Computed values

Tl2Pb4Mg3Ge4S16 (space group I-42d, tetragonal) | HSE06 hybrid DFT | average volume per atom 24.7 Å³/atom